Calculated properties

crystal  space group  method  result
Sc4PTeSe2  P2/m  DFT (r2SCAN)  conventional cell volume (Z = 1) 170.4 Å³
aluminum antimonide AlSb  -  PET-OMat-S+D3(BJ) (machine-learned potential)  cell volume V 233.1 Å³; number of atoms in the cell 8